First-principles data

Sc$_{2}$TeO$_{6}$ (P4$_{2}$/mnm), scandium on the tellurium site (Sc$_{\mathrm{Te}}$), in the growth environment that most promotes this defect by r2SCAN with HSE06 band edges → formation energy with Fermi level at valence band top (charge 0) 6.95 eV, formation energy with Fermi level at valence band top (charge -2) 8.17 eV, formation energy with Fermi level at valence band top (charge -3) 9.56 eV
Ag$_{2}$BeSnS$_{4}$ (I$\bar{4}$), substitutional cobalt impurity at the tin site (Co$_{\mathrm{Sn}}$), in the growth environment that most promotes this defect by r2SCAN with HSE06 band edges → formation energy with Fermi level at valence band top (charge +2) 1.49 eV, formation energy with Fermi level at valence band top (charge +1) 1.03 eV, formation energy with Fermi level at valence band top (charge 0) 1.41 eV, formation energy with Fermi level at valence band top (charge -1) 2.21 eV, formation energy with Fermi level at valence band top (charge -2) 3.80 eV, formation energy with Fermi level at valence band top (charge -3) 6.50 eV
SrCu$_{2}$GeS$_{4}$ (P3$_{2}$21), substitutional lanthanum impurity at the strontium site (La$_{\mathrm{Sr}}$), in the growth environment that most promotes this defect by r2SCAN with HSE06 band edges → formation energy with Fermi level at valence band top (charge +1) -0.39 eV
Sr$_{3}$Ga$_{3}$SbSi$_{2}$O$_{14}$ (P321), gallium vacancy defect (Vac$_{\mathrm{Ga}}$), in the growth environment that most promotes this defect by r2SCAN with HSE06 band edges → formation energy with Fermi level at valence band top (charge -3) 13.31 eV
Sr$_{5}$P$_{8}$ (C2/m), phosphorus vacancy defect (Vac$_{\mathrm{P}}$), most favourable growth environment for this defect, position 4i, (x, y, z) = (0.45, 0, 0.34) by r2SCAN+rVV10 with HSE06 band edges → formation energy with Fermi level at valence band top (charge +3) 0.77 eV, formation energy with Fermi level at valence band top (charge +2) 0.32 eV, formation energy with Fermi level at valence band top (charge +1) 0.31 eV, formation energy with Fermi level at valence band top (charge -1) 3.88 eV
Li$_{3}$Zn$_{2}$SbO$_{6}$ (C2/m), substitutional erbium impurity at the lithium site (Er$_{\mathrm{Li}}$), 4g site at (0, 0.33, 0), under growth conditions most favorable to the defect by r2SCAN with HSE06 band edges → formation energy with Fermi level at valence band top (charge +2) -4.22 eV, formation energy with Fermi level at valence band top (charge 0) 3.70 eV
LuNbO$_{4}$ (P2/c), lutetium vacancy defect (Vac$_{\mathrm{Lu}}$), in the growth environment that most promotes this defect by r2SCAN with HSE06 band edges (remark: further charges may be stable) → formation energy with Fermi level at valence band top (charge +3) 4.08 eV, formation energy with Fermi level at valence band top (charge +2) 3.79 eV, formation energy with Fermi level at valence band top (charge +1) 4.67 eV, formation energy with Fermi level at valence band top (charge 0) 5.79 eV, formation energy with Fermi level at valence band top (charge -1) 7.18 eV, formation energy with Fermi level at valence band top (charge -3) 9.95 eV
Cu$_{2}$In$_{2}$SeS$_{3}$ (C2), indium vacancy defect (Vac$_{\mathrm{In}}$), in the growth environment that most promotes this defect by r2SCAN with HSE06 band edges (remark: further charges may be stable) → formation energy with Fermi level at valence band top (charge 0) 2.47 eV, formation energy with Fermi level at valence band top (charge -1) 2.69 eV, formation energy with Fermi level at valence band top (charge -2) 3.53 eV, formation energy with Fermi level at valence band top (charge -3) 4.28 eV
BaZn(BO3)F (P-6), B vacancy, in the growth that favours it most by r2SCAN with HSE06 band edges (remark: further charges may be stable) → formation energy with Fermi level at valence band top (charge +3) 1.09 eV, formation energy with Fermi level at valence band top (charge +2) 0.81 eV, formation energy with Fermi level at valence band top (charge +1) 1.90 eV, formation energy with Fermi level at valence band top (charge 0) 4.65 eV, formation energy with Fermi level at valence band top (charge -1) 7.45 eV, formation energy with Fermi level at valence band top (charge -2) 10.76 eV
CsHoZnTe$_{3}$ (Cmcm), substitutional aluminum impurity at the zinc site (Al$_{\mathrm{Zn}}$), in the growth environment that most promotes this defect by r2SCAN+rVV10 with HSE06 band edges → formation energy with Fermi level at valence band top (charge +1) -0.88 eV, formation energy with Fermi level at valence band top (charge -1) 2.92 eV
K$_{4}$(H$_{2}$P$_{2}$O$_{7}$)$_{2}$·H$_{2}$O (C2/c), substitutional strontium impurity at the potassium site (Sr$_{\mathrm{K}}$), at (0.22, 0.41, 0.37), Wyckoff 8f, defect E$_{form}$ minimized over allowed chemical potentials by r2SCAN with HSE06 band edges (remark: further charges may be stable) → formation energy with Fermi level at valence band top (charge +1) -2.63 eV
Cd$_{4}$SeS$_{3}$ (Pmn2$_{1}$), substitutional fluorine impurity at the sulfur site (F$_{\mathrm{S}}$), Wyckoff position 2a at (0, 0.83, 0.11), chemical potentials most favourable to the defect by r2SCAN+rVV10 with HSE06 band edges (remark: further charges may be stable) → formation energy with Fermi level at valence band top (charge +1) -0.49 eV, formation energy with Fermi level at valence band top (charge -1) 3.32 eV
Ge2TeSe (Pm), Ga on Ge's site, site 1a at 0 0 0, in the growth that favours it most by r2SCAN+rVV10 with HSE06 band edges → formation energy with Fermi level at valence band top (charge +1) 0.95 eV, formation energy with Fermi level at valence band top (charge 0) 0.53 eV, formation energy with Fermi level at valence band top (charge -1) 0.53 eV
Cu2InAlTe4 (I-42m), Mg on Cu's site, in the growth that favours it most by r2SCAN+rVV10 with HSE06 band edges (remark: further charges may be stable) → formation energy with Fermi level at valence band top (charge +1) -0.10 eV, formation energy with Fermi level at valence band top (charge 0) 1.07 eV
T-YTaO4 (I41/a), Y on Ta's site, in the growth that favours it most by r2SCAN with HSE06 band edges (remark: further charges may be stable) → formation energy with Fermi level at valence band top (charge 0) 3.15 eV, formation energy with Fermi level at valence band top (charge -1) 4.32 eV, formation energy with Fermi level at valence band top (charge -2) 5.54 eV
Ag$_{6}$Mo$_{10}$O$_{33}$ (P$\bar{1}$), substitutional cadmium impurity at the silver site (Cd$_{\mathrm{Ag}}$), 2i site at (0.49, 0.45, 0.76), in equilibrium with the host's decomposition products by r2SCAN with HSE06 band edges (remark: further charges may be stable) → formation energy with Fermi level at valence band top (charge +1) -1.21 eV
Ca$_{3}$In$_{2}$Si$_{3}$O$_{12}$ garnet, indium vacancy defect (Vac$_{\mathrm{In}}$), in the growth environment that most promotes this defect by r2SCAN with HSE06 band edges → formation energy with Fermi level at valence band top (charge +2) 4.83 eV, formation energy with Fermi level at valence band top (charge +1) 5.64 eV, formation energy with Fermi level at valence band top (charge -2) 9.72 eV, formation energy with Fermi level at valence band top (charge -3) 12.43 eV
Sr$_{2}$Bi$_{2}$O$_{7}$ (Imma), substitutional fluorine impurity at the oxygen site (F$_{\mathrm{O}}$), Wyckoff site 8h, x = 0, y = 0.09, z = 0.27, in equilibrium with the competing phases the compound would decompose into by r2SCAN with HSE06 band edges (remark: further charges may be stable) → formation energy with Fermi level at valence band top (charge +1) -1.37 eV, formation energy with Fermi level at valence band top (charge -1) 2.50 eV
Ag2SiSe3 (P21/c), As on Se's site, site 4e at 0.34 0.18 0.02, in the growth that favours it most by r2SCAN with HSE06 band edges → formation energy with Fermi level at valence band top (charge +1) 1.44 eV, formation energy with Fermi level at valence band top (charge 0) 0.86 eV, formation energy with Fermi level at valence band top (charge -1) 1.58 eV
BaAgSF (P4/nmm), substitutional chlorine impurity at the sulfur site (Cl$_{\mathrm{S}}$), in the growth environment that most promotes this defect by r2SCAN with HSE06 band edges (remark: further charges may be stable) → formation energy with Fermi level at valence band top (charge +1) -0.05 eV, formation energy with Fermi level at valence band top (charge -1) 4.08 eV
Sr(OH)$_{2}$ (Pnma), oxygen vacancy defect (Vac$_{\mathrm{O}}$), 4c site (0.37, 0.25, 0.87), most favorable growth conditions for this defect by r2SCAN with HSE06 band edges (remark: further charges may be stable) → formation energy with Fermi level at valence band top (charge +2) -4.62 eV, formation energy with Fermi level at valence band top (charge 0) 1.54 eV
Sr$_{4}$SeS$_{3}$ (C2/m), substitutional cobalt impurity at the strontium site (Co$_{\mathrm{Sr}}$), most favourable growth environment for this defect, position 4i, (x, y, z) = (0.37, 0, 0.13) by r2SCAN+rVV10 with HSE06 band edges (remark: further charges may be stable) → formation energy with Fermi level at valence band top (charge +3) 1.27 eV, formation energy with Fermi level at valence band top (charge +2) 1.43 eV, formation energy with Fermi level at valence band top (charge +1) 1.44 eV, formation energy with Fermi level at valence band top (charge 0) 1.74 eV, formation energy with Fermi level at valence band top (charge -1) 3.74 eV
Zn$_{4}$(P$_{2}$S$_{6}$)$_{3}$ (C2/m), substitutional arsenic impurity at the sulfur site (As$_{\mathrm{S}}$), most favourable growth environment for this defect, position 4i, (x, y, z) = (0.4, 0, 0.12) by r2SCAN+rVV10 with HSE06 band edges → formation energy with Fermi level at valence band top (charge +1) 0.66 eV, formation energy with Fermi level at valence band top (charge 0) 1.15 eV, formation energy with Fermi level at valence band top (charge -1) 2.95 eV
Rb2GeS3 (C2/m), N on S's site, site 4g at 0 0.26 0, in the growth that favours it most by r2SCAN+rVV10 with HSE06 band edges → formation energy with Fermi level at valence band top (charge +3) 2.44 eV, formation energy with Fermi level at valence band top (charge +2) 2.25 eV, formation energy with Fermi level at valence band top (charge +1) 2.36 eV, formation energy with Fermi level at valence band top (charge 0) 2.59 eV, formation energy with Fermi level at valence band top (charge -1) 4.27 eV